Computed values

Q: What does PBEsol give for Na₂MgTiTe₄ (P2/m)?
A: The conventional cell volume is 215.7 Å³ and the number of formula units Z is 1.

Task: estimate the PBEsol result for LiScPdSn (F4̄3m).
Answer: unit-cell volume 267.5 Å³ and number of atoms in the cell 16

Task: estimate the r²SCAN result for LaBN (Cmcm).
Answer: unit-cell volume 172.7 Å³, number of formula units Z 4 and volume per atom 14.39 Å³

Q: What does SOGGA give for Lu10CuAu (I4/mmm)?
A: The volume of the unit cell is 602.1 Å³ and the number of formula units Z is 2.

Q: What does r²SCAN give for Li₁₂RaHg (Fm3̄c)?
A: The unit cell volume is 2761 Å³ and the number of atoms in the cell is 112.

Q: What does r²SCAN give for LiBiO₃ (R3̄c)?
A: The cell volume (hexagonal axes, Z = 6) is 355.8 Å³ and the volume per atom is 11.86 Å³.

Task: estimate the LDA result for RhCo2Ni (Pmm2).
Answer: unit cell volume 44.20 Å³ and number of formula units Z 1

Q: What does PBEsol give for FeB-type YPt?
A: The unit-cell volume (Z = 4) is 170.9 Å³.

Task: estimate the EAM (force field) result for Ag7Cu (I4/mmm).
Answer: unit cell volume (16 atoms) 265.0 Å³

Q: What does PET-OMAD-S (machine-learned potential) give for ordered Al₀.₇₅Ga₀.₂₅Sb (P4̄3m)?
A: The unit cell volume (8 atoms) is 232.0 Å³ and the volume per atom is 29.00 Å³.

Task: estimate the BEEF-vdW result for Fe₂CuAl₃ (P4/mmm).
Answer: conventional cell volume 74.00 Å³ and number of atoms in the cell 6

Q: What does PBE give for Ga₃AlO₆ (Cm)?
A: The unit cell volume is 214.3 Å³ and the number of formula units Z is 2.

Q: What does r²SCAN give for K₂ZnGeTe₄ (I4̄2m)?
A: The cell volume is 519.8 Å³ and the number of atoms in the cell is 16.

Task: estimate the rev-vdW-DF2 result for Mo3S2Se4 (P-3m1).
Answer: unit cell volume 174.6 Å³, number of formula units Z 1 and volume per atom 19.40 Å³

Q: What does r²SCAN give for HfAg₅ (P4/mmm)?
A: The conventional cell volume is 107.7 Å³ and the number of atoms in the cell is 6.

Task: estimate the r²SCAN result for ordered AlAs₀.₂₅P₀.₇₅ (Amm2).
Answer: unit cell volume (16 atoms) 336.8 Å³

Q: What does PET-OMat-S (machine-learned potential) give for MnPdP (P4/nmm)?
A: The unit cell volume is 79.45 Å³ and the number of atoms in the cell is 6.

Q: What does r²SCAN give for Ag2CdSiS4 (I-42m)?
A: The cell volume V (16 atoms) is 356.3 Å³.

Q: What does r²SCAN+rVV10 give for Zr₂Al₃ (Cmcm)?
A: The conventional cell volume (Z = 4) is 371.1 Å³ and the volume per atom is 18.56 Å³.

Task: estimate the MACE-MPA-0 (machine-learned potential) result for Na₂Hg (I4/mcm).
Answer: unit cell volume (12 atoms) 369.2 Å³

Q: What does PET-MAD-S 1.6 (machine-learned potential) give for Hf₂RuPdAs₂ (I4̄2d)?
A: The unit cell volume (24 atoms) is 450.8 Å³ and the volume per atom is 18.79 Å³.

Q: What does r²SCAN+rVV10 give for Cs₃K₂SnP₃ (P2₁/c)?
A: The unit-cell volume (36 atoms) is 1198 Å³.

Task: estimate the r²SCAN result for MgAg2SnSe4 (I-42m).
Answer: cell volume V 438.7 Å³, number of formula units Z 2 and volume per atom 27.42 Å³

Q: What does r²SCAN give for stannite Cu₂HgSiTe₄?
A: The unit cell volume (Z = 2) is 448.2 Å³ and the volume per atom is 28.02 Å³.

Q: What does PBEsol give for Cu2InGaO4 (P-3m1)?
A: The unit cell volume is 98.41 Å³ and the number of atoms in the cell is 8.

Task: estimate the r²SCAN result for AgCuAl₃ (I4mm).
Answer: conventional cell volume (Z = 2) 151.0 Å³

Task: estimate the r²SCAN result for Ca₄SiTe₂ (I4̄2d).
Answer: cell volume V 817.0 Å³ and number of atoms in the cell 28

Q: What does SevenNet-l3i5 (machine-learned potential) give for Hf₂Zr₃S₁₀ (C2/m)?
A: The unit cell volume is 591.3 Å³ and the number of formula units Z is 2.

Q: What does r²SCAN+rVV10 give for Cs₃CeY₂S₆ (C2/m)?
A: The unit cell volume is 710.2 Å³, the number of formula units Z is 2 and the volume per atom is 29.59 Å³.

Task: estimate the LDA result for KH (Fm-3m).
Answer: unit cell volume 163.7 Å³, number of formula units Z 4 and volume per atom 20.46 Å³

Q: What does HSE06 give for Ta₂NbIrNi₂ (I4mm)?
A: The unit cell volume is 351.6 Å³, the number of atoms in the cell is 24 and the volume per atom is 14.65 Å³.

Q: What does r²SCAN give for ZrTiGe2Se2 (P4mm)?
A: The cell volume is 109.4 Å³ and the number of formula units Z is 1.